Computed values

Formula, Space group, Theory, Result
Sr3Ge2O7, I4/mmm, DFT-PBEsol, unit cell volume (Z = 2) 290.4 Å³
HgZnSeTe, R3m, Stillinger-Weber (force field), "unit cell volume (hexagonal axes, 12 atoms) 332.3 Å³"
Pd2PtCo5, Cmmm, EAM (force field), unit cell volume (16 atoms) 201.5 Å³
CaPt2ZnGa, P4/nmm, AM05, conventional cell volume (10 atoms) 180.8 Å³; volume per atom 18.08 Å³
Li2FeO2, P-3m1, vdW-DF, unit-cell volume (5 atoms) 46.55 Å³
CuPt, P4/mmm, DFT (r2SCAN), unit cell volume (Z = 1) 26.95 Å³
TiN, F-43m, GFN1-xTB (tight binding), volume of the unit cell (Z = 4) 83.70 Å³
Sr, Fm-3m, DFT-PBEsol, unit cell volume (4 atoms) 206.5 Å³; volume per atom 51.64 Å³
Nb3W3Mo2, Cmm2, DFT (r2SCAN), unit cell volume 264.2 Å³; number of atoms in the cell 16; volume per atom 16.51 Å³
Rb5ErMo4O16, P2/c, DFT (r2SCAN), unit cell volume 944.8 Å³; number of formula units Z 2; volume per atom 18.17 Å³
La2Ni4InAl, P-3m1, DFT (r2SCAN), volume of the unit cell (8 atoms) 154.7 Å³; volume per atom 19.34 Å³
Fe5Sn, P2/m, MACE-MPA-0 (machine-learned potential), cell volume V 78.69 Å³; number of atoms in the cell 6; volume per atom 13.12 Å³
Ca2YLu3O8, Cm, DFT (r2SCAN), cell volume V 381.4 Å³; number of formula units Z 2; volume per atom 13.62 Å³
1T-PtSe2, P-3m1, PBE+D3(BJ), unit-cell volume 59.31 Å³; number of atoms in the cell 3
MgAuGa, F-43m, DFT-PBEsol, unit cell volume 237.2 Å³; number of atoms in the cell 12
AgCuHgSiTe4, I-4, hybrid DFT (HSE06), unit cell volume 477.6 Å³; number of atoms in the cell 16; volume per atom 29.85 Å³
Ge2ClF3, P213, r2SCAN+rVV10, volume of the conventional unit cell (24 atoms) 414.2 Å³; volume per atom 17.26 Å³
LaRh2Sn4, Pnma, DFT (r2SCAN), unit-cell volume (28 atoms) 609.6 Å³
LuThO3F, R-3m, DFT (r2SCAN), "unit cell volume (hexagonal axes, 36 atoms) 490.3 Å³"
Cu2CdSnS2Se2, Fmm2, DFT-PBEsol, volume of the conventional unit cell (Z = 4) 715.3 Å³; volume per atom 22.35 Å³
GeSiO4, C2, rigid-ion Morse (force field), cell volume 423.6 Å³; number of atoms in the cell 24
CaMnSn, P4/nmm, optPBE-vdW, unit cell volume 147.7 Å³; number of formula units Z 2; volume per atom 24.61 Å³
half-Heusler ScNiSb, -, WC, conventional cell volume 220.5 Å³; number of formula units Z 4; volume per atom 18.38 Å³
Fe9Pt2Pd, P4/mmm, EAM (force field), unit cell volume 146.1 Å³; number of formula units Z 1
KAgHfS3, Cmcm, DFT (r2SCAN), unit cell volume 547.0 Å³; number of atoms in the cell 24; volume per atom 22.79 Å³
LiAg3Sc4S8, R-3m, DFT (r2SCAN), "conventional cell volume (hexagonal axes, Z = 3) 916.3 Å³"
L10 NiCu, P4/mmm, DFT (r2SCAN), unit cell volume 21.78 Å³; number of formula units Z 1; volume per atom 10.89 Å³
Ga7AlP3As5, Cm, PET-OMAD-S (machine-learned potential), unit cell volume 695.2 Å³; number of atoms in the cell 32
Na2CdCl4, Cmmm, DFT-PBEsol, unit cell volume (Z = 2) 347.2 Å³
Hf4SiC2P, P-6m2, DFT (r2SCAN), unit cell volume (8 atoms) 122.6 Å³
CoAg2Cu3, P-3m1, DFT-PBEsol, volume of the unit cell 78.74 Å³; number of atoms in the cell 6
Mg2SeTe, R-3m, LAK, unit cell volume (hexagonal axes) 286.2 Å³; number of formula units Z 3; volume per atom 23.85 Å³